DFT results

monoclinic HfO2 in P2_1/c, No. 14, (Sn_Hf–Sr_Hf) defect complex by DFT-HSE06 (remark: the host may rearrange around Sn_Hf–Sr_Hf(+1); a lower state of Sn_Hf–Sr_Hf(+1) may be missing; the host may rearrange around Sr_Hf(+2)) => association energy (Fermi level at the host's own trapped hole's level, positive means attraction) -0.03 eV